At the r2SCAN level, the potassium platinum silicide KPt₂Si₂ in P4/nmm, no. 129 shows a formation enthalpy of -0.56 eV per atom. According to r2SCAN, SiB₂P₂ in P1, no. 1 (nonmagnetic calculation) has a formation enthalpy of -0.28 eV per atom. According to PET-OMAD-S (machine-learned potential), Mg4AgPd3Sb4 in P-43m has a formation enthalpy of -0.54 eV per atom. At the r2SCAN+rVV10 level, CsBi₂ClF₆ in Amm2, no. 38 shows a formation enthalpy of -2.57 eV per atom. At the r2SCAN+rVV10 level, IrSeI in P63mc shows a formation enthalpy of -0.18 eV per atom. According to PET-OMAD-S (machine-learned potential), InAl₂N₂Sb in I-4m2, no. 119 has a formation enthalpy of -0.23 eV per atom. According to optB88-vdW, HfZrSe4 in R-3m (remark: doubtful: it includes the strain energy of another functional's geometry) has a formation enthalpy of -1.05 eV per atom. At the LDA level, CaCN₂ (calcium cyanamide) in R-3m, no. 166 (remark: doubtful: it includes the strain energy of another functional's geometry) shows a formation enthalpy of -1.05 eV per atom. In experiments on it, the formation enthalpy is -84 kcal/mol (298 K). According to r2SCAN+rVV10, the rubidium lithium sulfide Rb₂Li₁₂S₇ in P-6, no. 174 has a formation enthalpy of -1.45 eV per atom. According to PET-OMat-S (machine-learned potential), the Co-Pt-Ag-Al compound CoPtAgAl₃ in P4mm, no. 99 has a formation enthalpy of -0.53 eV per atom. According to r2SCAN+rVV10, the titanium tantalum sulfide TiTaS₄ in P2/m, no. 10 has a formation enthalpy of -1.37 eV per atom. At the PBEsol level, the K-Cu-Sn compound K₄Cu₃Sn₂₀ in R3, no. 146 shows a formation enthalpy of -0.04 eV per atom. At the PBE+U level, LiCrVO3 in C2/m shows a formation enthalpy of -2.27 eV per atom. According to LDA, Hf4SeS7 in P3m1 (remark: doubtful: it includes the strain energy of another functional's geometry) has a formation enthalpy of -1.73 eV per atom. According to r2SCAN, the strontium silver oxide SrAgO₂ in P4/mmm, no. 123 has a formation enthalpy of -1.66 eV per atom. According to SCAN, TaWSi₂C₄ in P3m1, no. 156 (remark: doubtful: it includes the strain energy of another functional's geometry) has a formation enthalpy of 0.11 eV per atom.